Computed values

* HfZrN2O [I4mm]: r²SCAN ΔEf -2.47 eV per atom
* crystalline Zr3Tl deposited on a-HfO2, with 2 interfacial O atoms per nm²: r²SCAN (remark: a learned potential made the glass; this method failed its lab check) eWF 3.582 eV